film of cubic copper tantalum selenide (110) on tetragonal AgYTe2(100) / r²SCAN+rVV10 / shortest interatomic distance across the interface 2.50 Å